Crystal, Symmetry, System, Functional, Remark, Result
MnNbO4, C2/m, at 600 K, r2SCAN+U, -, phonon thermal conductivity 4.0 W/(m·K); lattice thermal conductivity κ_pure of isotopically pure material 4.0 W/(m·K); polycrystalline lattice thermal conductivity (100 nm grain size) 3.2 W/(m·K); phononic thermal diffusivity 1.4 mm²/s; constant-volume volumetric heat capacity ρc_v 2.96 MJ/(m³ K); heat-capacity-weighted anharmonic phonon linewidth as a percentage of frequency 4.6
orthorhombic KV4O10, Cmcm, -, hybrid DFT (HSE06), -, net spin moment 0.01 Bohr magnetons per atom
monoclinic MnTi2S6, C2/m, -, r2SCAN+rVV10, -, electron effective mass parallel to the layers 0.59 m₀; n-type DOS effective mass 2.5 m₀; effective density of states in the conduction band at 300 K 9.7e+19 cm^-3; energy difference from the first conduction band to the next with the same spin 0.11 eV; hole effective mass 0.30 m₀; hole eff. mass (in-plane) 0.20 m₀
tetragonal Fe2Co2Al3Si, P4mm, 2 + 2 superlattice, DFT (LDA), doubtful: it includes the strain energy of another functional's geometry, E_f -0.60 eV atom⁻¹
tetragonal AgCd2AlTe4, I-42m, "point defect Sb_Te, 1 in 16", PET-OMat-S (machine-learned potential), -, substitution energy E_sub 1.23 eV
monoclinic Ag7SeS3, Cm, -, DFT (r2SCAN), -, g(EF) 0.35 per eV per atom
tetragonal CaCo2Ge2, I4/mmm, on the lattice of BaCo2Ge2, DFT (r2SCAN), -, lowest Γ-point phonon frequency excluding acoustic modes (imaginary reported as negative) 78.23 cm⁻¹
orthorhombic La3Rh2Cu2Ge2Si2, Immm, -, DFT (r2SCAN), -, L* (CIELAB colour) 72; a* (CIELAB colour) 1; CIE b* 3; C* (CIELAB color) 3